Calculated properties

PET-OMAD-S (machine-learned potential) gives TaNbO5 (space group Pm, No. 6) a volume of the conventional unit cell (Z = 1) of 96.40 Å³.
vdW-DF2 predicts that L12 TiRh3 has a volume of the conventional unit cell of 61.52 Å³ and a number of formula units Z of 1.